| crystal | symmetry | case | theory | surface energy σ [J m⁻²] |
|---|---|---|---|---|
| AgBi2F8 | C2/m | (110) surface, slab thickness = 7.0 Å | PBEsol | 0.32 |
| Ti6C | R-3 | (10-11) surface | r2SCAN | 2.04 |
| ErRhSn | P-62m | (10-10) surface, ending in half a plane of ErRhSn over Sn | r2SCAN | 1.44 |
| Ti5V4C6 | C2/m | (101) surface | r2SCAN | 2.31 |